Simulation summary

Crystal	Space group	System	Theory	Result
ordered ZnSi₀.₇₅Ge₀.₂₅N₂	P1	at 6 GPa	r2SCAN	min. optical phonon freq. at Γ (imag. as negative) 142.0 cm-1; mean electronic dielectric constant ε∞ 4.891; orientationally averaged refractive index in the long-wavelength limit 2.212
NaCa2TaO5	Immm	-	MACE-MPA-0 (machine-learned potential)	min. optical phonon freq. at Γ (imag. as negative) -97.20 cm-1
Na₂AuAs	Cmcm	-	r2SCAN	min. optical phonon freq. at Γ (imag. as negative) 45.65 cm-1; Tr(κL)/3 at 300 K 1.310 W/(m K); isotropic average of the lattice thermal conductivity tensor at 300 K in the absence of isotopic disorder 1.310 W/(m K)
ordered Sn₀.₄Ge₀.₆Se₀.₂Te₀.₈	R3m	-2.4% (11-20) biaxial strain, out-of-plane dimension fixed	rVV10	min. optical phonon freq. at Γ (imag. as negative) 33.27 cm-1
Mg₂ZnPb₃Se₃Te₃	P31m	-	r2SCAN	min. optical phonon freq. at Γ (imag. as negative) 38.28 cm-1
Ga4Al	C2/m	-	r2SCAN	min. optical phonon freq. at Γ (imag. as negative) 70.74 cm-1
KAg₂VO₄	I-42m	-	HSE06	min. optical phonon freq. at Γ (imag. as negative) 38.27 cm-1
Mg₄NiCu	I422	-	r2SCAN	min. optical phonon freq. at Γ (imag. as negative) 100.0 cm-1
HfZrSnSe₆	P312	ε_biax = -1% in the (0001) plane	r²SCAN+D3(BJ)	min. optical phonon freq. at Γ (imag. as negative) 43.37 cm-1
Ge₁₃C	I-4m2	ε_biax = -1% in the (001) plane	PET-OMAD-S (machine-learned potential)	min. optical phonon freq. at Γ (imag. as negative) 45.80 cm-1
ordered PbS₀.₄Se₀.₄Te₀.₂	R3m	uniaxial strain ε = +2% along [0001]	PBEsol	min. optical phonon freq. at Γ (imag. as negative) 30.47 cm-1
LiO	P4₂/mnm	uniaxial strain ε = -1.6% along [100]	BLYP	min. optical phonon freq. at Γ (imag. as negative) 137.7 cm-1
Sc2InN3	Cmcm	-	r2SCAN	min. optical phonon freq. at Γ (imag. as negative) 126.0 cm-1; Tr(κL)/3 at 300 K 14.51 W/(m K); isotropic average of the lattice thermal conductivity tensor at 300 K in the absence of isotopic disorder 14.52 W/(m K)
LaLuSi2O7	C2	-	PBEsol	min. optical phonon freq. at Γ (imag. as negative) 60.71 cm-1; mean electronic dielectric constant ε∞ 3.420; orientationally averaged refractive index in the long-wavelength limit 1.849
MgCu₂SiTe₄	I-42m	-	optB88-vdW	min. optical phonon freq. at Γ (imag. as negative) 47.28 cm-1
CaLa4Ag5	P4/mmm	-	PET-MAD-S 1.6 (machine-learned potential)	min. optical phonon freq. at Γ (imag. as negative) 25.69 cm-1